Calculated properties

PET-OMAD-S (machine-learned potential) predicts that zincblende cadmium sulfide (space group F-43m) has a cell volume V of 197.9 Å³, a number of formula units Z of 4 and a volume per atom of 24.74 Å³.

PBEsol gives AuGa2 (space group Fm-3m) a cell volume V (12 atoms) of 227.0 Å³ and a volume per atom of 18.92 Å³.

r2SCAN+rVV10 predicts that IrSiTe (space group P2_1/c) has a cell volume V of 231.2 Å³ and a number of formula units Z of 4.

SevenNet-l3i5 (machine-learned potential) gives La6FeCoSn2 (space group I4mm) (remark: doubtful) a cell volume V (Z = 2) of 622.4 Å³.

r2SCAN+rVV10 predicts that LiBiO2(OH)2 (space group P2_1/c) has a cell volume V of 148.6 Å³ and a number of atoms in the cell of 16.

r²SCAN gives pseudo-hollandite TlCr5S8 a cell volume V (Z = 2) of 519.1 Å³.

B1WC predicts that Hg3ZnS2Se2 (space group Cmm2) has a cell volume V of 402.8 Å³ and a number of atoms in the cell of 16.

r²SCAN gives chalcopyrite ZnSiAs2 (space group I-42d) a cell volume V (16 atoms) of 343.4 Å³.

r²SCAN predicts that BaInO (space group Pbcm) has a cell volume V (Z = 8) of 555.4 Å³ and a volume per atom of 23.14 Å³.

optB86b-vdW gives SbCl5·H2O (space group P1) a cell volume V (9 atoms) of 201.7 Å³ and a volume per atom of 22.41 Å³.

PET-OMat-S (machine-learned potential) predicts that CrFe5Ni6 (space group C2/m) has a cell volume V of 268.8 Å³ and a number of atoms in the cell of 24.

r²SCAN predicts that trimanganese carbide (Mn3C) (space group Pnma) has a cell volume V (Z = 4) of 171.7 Å³.

r²SCAN predicts that Fe2NiGa4 (space group I4/mmm) has a cell volume V of 191.8 Å³ and a number of formula units Z of 2.

r²SCAN predicts that UIn3 (space group Pm-3m) has a cell volume V of 99.28 Å³ and a number of atoms in the cell of 4.

MACE-MPA-0 (machine-learned potential) predicts that LaZrPO6 (space group P312) has a cell volume V (Z = 1) of 116.8 Å³ and a volume per atom of 12.98 Å³.

r²SCAN gives Cs3AuPb4 (space group Pmmn) a cell volume V (16 atoms) of 731.7 Å³.

r²SCAN predicts that Cu2In2SiS6 (space group Cc) has a cell volume V (Z = 4) of 914.3 Å³ and a volume per atom of 20.78 Å³.

HSE06 gives GdFeO3-type erbium aluminate a cell volume V of 199.4 Å³ and a number of formula units Z of 4.

r²SCAN predicts that AgCu2Sb4 (space group R-3m) has a cell volume V (hexagonal axes, 21 atoms) of 472.4 Å³.

r²SCAN predicts that LaIrCl (space group P-3m1) has a cell volume V of 168.1 Å³ and a number of formula units Z of 2.

r²SCAN predicts that SrLa3MgAlO8 (space group Amm2) has a cell volume V of 368.2 Å³ and a number of formula units Z of 2.

LDA gives Bi3O4Br (space group P4/mmm) a cell volume V (8 atoms) of 137.9 Å³.

r²SCAN gives Ir4Bi4TeS3 (space group R3) a cell volume V (hexagonal axes, 36 atoms) of 749.6 Å³.

r2SCAN+rVV10 predicts that RbTaW6S14 (space group P-6) has a cell volume V (Z = 1) of 527.8 Å³.